Simulation summary

At the r2SCAN + SOC level, holes in the valence band of AgInF4 (P2_1/c) (remark: The undoped crystal's own electrons and holes change the coefficient by 10 μV/K or more up to 10¹⁸ per cm³ at 900 K, and the second set's often at heavier doping and lower temperature too. Those values hang on the gap, and on giving electrons and holes the same relaxation time. r2SCAN usually makes a gap too narrow. HSE06 gives these bands a gap of 2.61 eV; The holes are so heavy that they may hop rather than move in bands, which the calculation assumes) shows a Seebeck coefficient (1e+18 cm⁻³ doping, 300 K) of 712 uV/K, a Seebeck coefficient (1e+19 cm⁻³ doping, 300 K) of 514 uV/K, a Seebeck coefficient (1e+20 cm⁻³ doping, 300 K) of 317 uV/K and a Seebeck coefficient (1e+21 cm⁻³ doping, 300 K) of 129 uV/K.
According to HSE06 + SOC, holes in the valence band of AgCuO2 (C2/m) has a Seebeck coefficient (1e+18 cm⁻³ doping, 300 K) of 683 uV/K, a Seebeck coefficient (1e+19 cm⁻³ doping, 300 K) of 485 uV/K, a Seebeck coefficient (1e+20 cm⁻³ doping, 300 K) of 290 uV/K and a Seebeck coefficient (1e+21 cm⁻³ doping, 300 K) of 118 uV/K.
At the HSE06 + SOC level, holes in the valence band of AgAlP2Se6 (C2) shows a Seebeck coefficient (1e+18 cm⁻³ doping, 300 K) of 448 uV/K, a Seebeck coefficient (1e+19 cm⁻³ doping, 300 K) of 255 uV/K, a Seebeck coefficient (1e+20 cm⁻³ doping, 300 K) of 110 uV/K and a Seebeck coefficient (1e+21 cm⁻³ doping, 300 K) of 80 uV/K.
At the r2SCAN + SOC level, holes in the valence band of Ag2MgSnSe4 (I-42m) (remark: The undoped crystal's own electrons and holes change the coefficient by 10 μV/K or more up to 10¹⁸ per cm³ at 600 K and up to 10¹⁹ at 900 K, and the second set's often at heavier doping and lower temperature too. Those values, of which some even have their sign reversed, hang on the gap, and on giving electrons and holes the same relaxation time. r2SCAN usually makes a gap too narrow. HSE06 gives these bands a gap of 0.97 eV) shows a Seebeck coefficient (1e+18 cm⁻³ doping, 300 K) of 513 uV/K, a Seebeck coefficient (1e+19 cm⁻³ doping, 300 K) of 327 uV/K, a Seebeck coefficient (1e+20 cm⁻³ doping, 300 K) of 172 uV/K and a Seebeck coefficient (1e+21 cm⁻³ doping, 300 K) of 72 uV/K.